First-principles data

Task: estimate the DFT-r2SCAN result for MoSi5Sn6 [P3m1].
Answer: formation energy from the elements 0.40 eV atom⁻¹

Q: What does DFT-r2SCAN give for CuCoCr4S8 [F-43m, No. 216]?
A: The magnetic moment at the Cu site is -0.13 Bohr magnetons, the magnetic moment at the Co site is -2.27 Bohr magnetons and the magnetic moment at the Cr site is 2.68 Bohr magnetons.

Measurements on Bi2O3 (monoclinic, P21/c) find a density of 9200 kg/m³. Measurements on Bi2O3 (phase not stated) find a band gap of 2.8 eV (n-type). Measurements on Bi2O3 (β, tetragonal, P-421c) find a band gap of 2.58 eV.
Task: estimate the DFT-HSE06 result for Bi2O3 [Pbcn].
Answer: theoretical Eg^dir 3.10 eV, theoretical Eg^SOC 2.90 eV, ρ 8.36 g/cm^3 and energy relative to competing phases 10 meV per atom

Q: What does DFT-r2SCAN give for NaSCN [Pnma, No. 62]?
A: The DOS effective mass md* of the conduction band is 3.2 m_e, the NC (300 K) is 1.4e+20 cm^-3, the gap to the next-higher conduction band is 0.00 eV, the hole effective mass is 2.1 m_e, the density-of-states mass md* for holes is 4.3 m_e and the valence-band effective DOS at room temperature is 2.2e+20 cm^-3.